DFT results

r²SCAN predicts that monoclinic Cd2As3I (space group C2/c) has a volume of the unit cell of 653.0 Å³ and a number of atoms in the cell of 24.

PET-OMAD-S (machine-learned potential) predicts that hexagonal SrAg5 (space group P6/mmm) has a volume of the conventional unit cell of 124.9 Å³ and a number of atoms in the cell of 6.

DFT-LDA predicts that YCo3B2 (space group P6/mmm) has a volume of the unit cell (6 atoms) of 61.64 Å³.

GGA-PBE predicts that orthorhombic Sn2Si9Ge (space group Fmm2) has a unit cell volume (Z = 4) of 1165 Å³.

r²SCAN predicts that monoclinic HfV2PtS8 (space group C2/m) has a volume of the conventional unit cell (Z = 2) of 478.6 Å³.

GGA-PBEsol predicts that tetragonal RuCo2GeSi2 (space group P4mm) has a unit cell volume (Z = 1) of 69.38 Å³.

r²SCAN predicts that triclinic ordered PdSi0.5Ge2.5P2 (space group P1) has a unit cell volume (12 atoms) of 221.5 Å³.

GGA-PBE predicts that hexagonal K2Hg2BiSb (space group P-6m2) has a cell volume V of 230.4 Å³ and a number of atoms in the cell of 6.

r²SCAN predicts that monoclinic LiVO3 (space group C2/c) has a unit cell volume (Z = 8) of 464.8 Å³ and a volume per atom of 11.62 Å³.

r²SCAN predicts that orthorhombic CaAg2La (space group Immm) has a cell volume of 210.6 Å³ and a number of atoms in the cell of 8.

revTPSS predicts that tetragonal Mo2CuGa2Al3 (space group P-4m2) has a unit cell volume (8 atoms) of 113.9 Å³.

MACE-MPA-0 (machine-learned potential) gives rhombohedral InBAs2 (space group R3m) a unit cell volume (hexagonal axes) of 261.8 Å³, a number of formula units Z of 3 and a volume per atom of 21.82 Å³.

HSE predicts that monoclinic CaSn3GeO9 (space group C2) has a unit cell volume (Z = 2) of 402.8 Å³.

r²SCAN predicts that monoclinic Cu2HgSiSSe3 (space group Cm) has a unit cell volume (16 atoms) of 346.3 Å³.

DFT-LDA predicts that rhombohedral TlAgMnSnBr6 (space group R3) has a cell volume (hexagonal axes, 30 atoms) of 851.8 Å³.

r2SCAN+rVV10 predicts that trigonal CuNi3Te8 (space group P-3m1) has a unit cell volume of 272.6 Å³ and a number of atoms in the cell of 12.

DFT-LDA predicts that monoclinic ordered PbSi0.5Ge0.5O3 (space group Cm) has a volume of the unit cell of 278.9 Å³ and a number of atoms in the cell of 20.

PET-OMat-S+D3(BJ) (machine-learned potential) predicts that monoclinic HfTiI8 (space group P2) has a unit cell volume of 382.1 Å³, a number of formula units Z of 1 and a volume per atom of 38.21 Å³.

r²SCAN gives orthorhombic TaFeAs (space group Pnma) a conventional cell volume (Z = 4) of 167.2 Å³.

GGA-PBEsol predicts that cubic Li3Tl (space group Fm-3m) has a cell volume V of 285.9 Å³ and a number of atoms in the cell of 16.

GGA-PBEsol predicts that cubic TiFe2Zn20 (space group Fd-3m) has a unit-cell volume of 2515 Å³, a number of atoms in the cell of 184 and a volume per atom of 13.67 Å³.

GFN1-xTB (tight binding) predicts that InGa3P2As2 (space group Cm) has a unit cell volume of 377.5 Å³ and a number of formula units Z of 2.

r²SCAN gives orthorhombic Sc37Si30S7 (space group Cmmm) a unit cell volume (148 atoms) of 2671 Å³ and a volume per atom of 18.05 Å³.

r²SCAN gives CaCdSe2 (space group P63/mmc) a unit-cell volume (Z = 2) of 199.4 Å³ and a volume per atom of 24.93 Å³.